First-principles data

CoPdGeSi [Pm] | PBEsol | mean Co–neighbor distance (10 nearest neighbors): 2.589 Å